First-principles data

SSeW (space group P-3m1)
functional: r2SCAN+rVV10
unit cell volume: 232.1 Å³
number of atoms in the cell: 12

B1 BrK
functional: DFT-PBEsol
unit cell volume: 278.1 Å³
number of formula units Z: 4